Simulation summary

Ba3MnO5 in I4/mcm / r2SCAN+U / energy of formation: -2.6 eV per atom
CaGa2Sn in P4/mmm / r2SCAN / energy of formation: -0.3 eV per atom
Ru4AuGa5 in P4/mmm / r2SCAN / energy of formation: -0.3 eV per atom
MgRh2Pt8 in C2/m / r2SCAN / energy of formation: -0.2 eV per atom
SrNbF6 in R-3m / r2SCAN / energy of formation: -3.6 eV per atom
Rb4NaCr3Br12 in Im-3m / r2SCAN+U+rVV10 / energy of formation: -1.5 eV per atom
BaCa2Mg in Fm-3m / HSE06 / energy of formation: 0.0 eV per atom
Al6GaP4As3 in R3m / r2SCAN / energy of formation: -0.7 eV per atom
Fr2BaSrF6 in Fm-3m / PET-MAD-S 1.6 (machine-learned potential) / energy of formation: -3.6 eV per atom
Sc8RuZn2 in C2/m / r2SCAN / energy of formation: -0.3 eV per atom
MnFe3Si4 in R3 / r2SCAN (remark: doubtful: it includes the strain energy of another functional's geometry) / energy of formation: -0.3 eV per atom
Na3CoIn3O8 in R-3m / r2SCAN+U / energy of formation: -1.7 eV per atom
ZrPtS4 in P-1 / LDA (remark: doubtful: it includes the strain energy of another functional's geometry) / energy of formation: -1.0 eV per atom
YCu2P2 in P-3m1 / r2SCAN / energy of formation: -0.8 eV per atom
LiCoFeO3 in C2 / PBEsol (remark: doubtful: it relaxed to a cell whose proportions differ from the given one's by over 8%) / energy of formation: -1.3 eV per atom
Y2S2Se in C2/m / HSE06 / energy of formation: -2.3 eV per atom